Computed values

compound	symmetry	method	result
Ba<sub>2</sub>SrZn	P4/mmm, No. 123	r2SCAN	bare plasma frequency ω<sub>pl</sub> 2.85 eV; rms Fermi velocity ⟨v_F²⟩^(1/2) 4.13 ×10⁵ m/s; resistivity–mean free path product (ρλ) 26.7 ×10⁻¹⁶ Ω m²; smallest principal plasma frequency 2.67 eV; maximum plasma frequency 2.93 eV; ρλ product along the best axis 24.7 ×10⁻¹⁶ Ω m²
Ca<sub>2</sub>Au<sub>3</sub>Ga	Pmm2, No. 25	r2SCAN	bare plasma frequency ω<sub>pl</sub> 4.87 eV; rms Fermi velocity ⟨v_F²⟩^(1/2) 6.33 ×10⁵ m/s; resistivity–mean free path product (ρλ) 15.1 ×10⁻¹⁶ Ω m²; smallest principal plasma frequency 4.21 eV; maximum plasma frequency 5.62 eV; ρλ product along the best axis 10.6 ×10⁻¹⁶ Ω m²
Nb3Mn8Ga	R3m	r2SCAN	bare plasma frequency ω<sub>pl</sub> 1.22 eV; rms Fermi velocity ⟨v_F²⟩^(1/2) 1.05 ×10⁵ m/s; resistivity–mean free path product (ρλ) 37.4 ×10⁻¹⁶ Ω m²; smallest principal plasma frequency 1.15 eV; maximum plasma frequency 1.35 eV; ρλ product along the best axis 32.7 ×10⁻¹⁶ Ω m²
Sr<sub>2</sub>Ni<sub>4</sub>SnSb<sub>3</sub>	P-4m2, No. 115	r2SCAN	bare plasma frequency ω<sub>pl</sub> 4.27 eV; rms Fermi velocity ⟨v_F²⟩^(1/2) 5.18 ×10⁵ m/s; resistivity–mean free path product (ρλ) 14.4 ×10⁻¹⁶ Ω m²; smallest principal plasma frequency 3.07 eV; maximum plasma frequency 4.75 eV; ρλ product along the best axis 11.8 ×10⁻¹⁶ Ω m²
Ca2TiIrO6	P21/c	r2SCAN	bare plasma frequency ω<sub>pl</sub> 1.66 eV; rms Fermi velocity ⟨v_F²⟩^(1/2) 1.77 ×10⁵ m/s; resistivity–mean free path product (ρλ) 33.7 ×10⁻¹⁶ Ω m²; smallest principal plasma frequency 1.55 eV; maximum plasma frequency 1.79 eV; ρλ product along the best axis 29.8 ×10⁻¹⁶ Ω m²
La<sub>3</sub>Pd<sub>7</sub>Au<sub>2</sub>	R-3m, No. 166	r2SCAN	bare plasma frequency ω<sub>pl</sub> 2.61 eV; rms Fermi velocity ⟨v_F²⟩^(1/2) 3.07 ×10⁵ m/s; resistivity–mean free path product (ρλ) 24.3 ×10⁻¹⁶ Ω m²; smallest principal plasma frequency 2.10 eV; maximum plasma frequency 3.40 eV; ρλ product along the best axis 14.8 ×10⁻¹⁶ Ω m²
La<sub>2</sub>Au<sub>4</sub>InSi<sub>3</sub>	P-4m2, No. 115	r2SCAN	bare plasma frequency ω<sub>pl</sub> 4.39 eV; rms Fermi velocity ⟨v_F²⟩^(1/2) 6.62 ×10⁵ m/s; resistivity–mean free path product (ρλ) 18.1 ×10⁻¹⁶ Ω m²; smallest principal plasma frequency 3.39 eV; maximum plasma frequency 4.82 eV; ρλ product along the best axis 15.1 ×10⁻¹⁶ Ω m²
Ta<sub>2</sub>AuC	P6<sub>3</sub>/mmc, No. 194	r2SCAN	bare plasma frequency ω<sub>pl</sub> 5.51 eV; rms Fermi velocity ⟨v_F²⟩^(1/2) 6.03 ×10⁵ m/s; resistivity–mean free path product (ρλ) 10.3 ×10⁻¹⁶ Ω m²; smallest principal plasma frequency 5.25 eV; maximum plasma frequency 5.64 eV; ρλ product along the best axis 9.44 ×10⁻¹⁶ Ω m²
LiPt<sub>2</sub>Al	I4/mmm, No. 139	r2SCAN	bare plasma frequency ω<sub>pl</sub> 7.38 eV; rms Fermi velocity ⟨v_F²⟩^(1/2) 12.9 ×10⁵ m/s; resistivity–mean free path product (ρλ) 11.9 ×10⁻¹⁶ Ω m²; smallest principal plasma frequency 6.47 eV; maximum plasma frequency 8.92 eV; ρλ product along the best axis 7.69 ×10⁻¹⁶ Ω m²
Mg2NiRh2PdZn2	P-4m2	r2SCAN	bare plasma frequency ω<sub>pl</sub> 5.31 eV; rms Fermi velocity ⟨v_F²⟩^(1/2) 6.22 ×10⁵ m/s; resistivity–mean free path product (ρλ) 12.9 ×10⁻¹⁶ Ω m²; smallest principal plasma frequency 5.05 eV; maximum plasma frequency 5.43 eV; ρλ product along the best axis 12.3 ×10⁻¹⁶ Ω m²
FeB-type HfSi	Pnma	r2SCAN	bare plasma frequency ω<sub>pl</sub> 2.93 eV; rms Fermi velocity ⟨v_F²⟩^(1/2) 5.47 ×10⁵ m/s; resistivity–mean free path product (ρλ) 32.4 ×10⁻¹⁶ Ω m²; smallest principal plasma frequency 2.84 eV; maximum plasma frequency 3.04 eV; ρλ product along the best axis 29.6 ×10⁻¹⁶ Ω m²
AgMg3Se4	Pm-3m	r2SCAN	bare plasma frequency ω<sub>pl</sub> 3.24 eV; rms Fermi velocity ⟨v_F²⟩^(1/2) 7.17 ×10⁵ m/s; resistivity–mean free path product (ρλ) 34.2 ×10⁻¹⁶ Ω m²
Hf<sub>5</sub>BN<sub>4</sub>	I4/m, No. 87	r2SCAN	bare plasma frequency ω<sub>pl</sub> 6.09 eV; rms Fermi velocity ⟨v_F²⟩^(1/2) 8.75 ×10⁵ m/s; resistivity–mean free path product (ρλ) 12.0 ×10⁻¹⁶ Ω m²; smallest principal plasma frequency 5.63 eV; maximum plasma frequency 6.93 eV; ρλ product along the best axis 9.43 ×10⁻¹⁶ Ω m²
YNiRu<sub>2</sub>B	P4/mmm, No. 123	r2SCAN	bare plasma frequency ω<sub>pl</sub> 4.12 eV; rms Fermi velocity ⟨v_F²⟩^(1/2) 3.71 ×10⁵ m/s; resistivity–mean free path product (ρλ) 12.4 ×10⁻¹⁶ Ω m²; smallest principal plasma frequency 2.90 eV; maximum plasma frequency 4.61 eV; ρλ product along the best axis 10.0 ×10⁻¹⁶ Ω m²
NbCoGa	P-62m	r2SCAN	bare plasma frequency ω<sub>pl</sub> 0.62 eV; rms Fermi velocity ⟨v_F²⟩^(1/2) 2.16 ×10⁵ m/s; resistivity–mean free path product (ρλ) 298 ×10⁻¹⁶ Ω m²; smallest principal plasma frequency 0.57 eV; maximum plasma frequency 0.64 eV; ρλ product along the best axis 278 ×10⁻¹⁶ Ω m²
V<sub>2</sub>Au<sub>3</sub>	P4/nmm, No. 129	r2SCAN	bare plasma frequency ω<sub>pl</sub> 2.64 eV; rms Fermi velocity ⟨v_F²⟩^(1/2) 3.04 ×10⁵ m/s; resistivity–mean free path product (ρλ) 24.0 ×10⁻¹⁶ Ω m²; smallest principal plasma frequency 0.53 eV; maximum plasma frequency 3.21 eV; ρλ product along the best axis 16.3 ×10⁻¹⁶ Ω m²